Computed values

When Na₂O₁₁Ra₄W₂ in Amm2, no. 38 is calculated with r²SCAN, the volume of the unit cell (38 atoms) is 624.3 Å³ and the volume per atom is 16.43 Å³.

When Al₂GaInP₂Sb₂ in P1, no. 1 is calculated with HSE, the unit cell volume is 205.0 Å³, the number of formula units Z is 1 and the volume per atom is 25.62 Å³.

We ran PET-OMAD-S (machine-learned potential) on Sc3In3YN7 in R3m and found that its unit-cell volume (hexagonal axes) is 511.6 Å³ and its number of atoms in the cell is 42.

We ran DFT-LDA on Ni₂SbTe₂ in P6₃/mmc, no. 194 and found that its unit cell volume is 199.7 Å³, its number of formula units Z is 2 and its volume per atom is 19.97 Å³.

When Hg₂SSe₃ in P2₁, no. 4 is calculated with r2SCAN+rVV10, the unit cell volume is 312.4 Å³ and the number of formula units Z is 2.

When kotulskite (PdTe) in P63/mmc is calculated with GGA-PBEsol, the volume of the unit cell (4 atoms) is 84.04 Å³.

We ran r²SCAN on F₆K₂LiPd in I4/mmm, no. 139 and found that its conventional cell volume (20 atoms) is 265.8 Å³.

When AsBGa₅Sb₅ in Pmm2, no. 25 is calculated with GGA-PBEsol, the unit cell volume is 308.0 Å³ and the number of atoms in the cell is 12.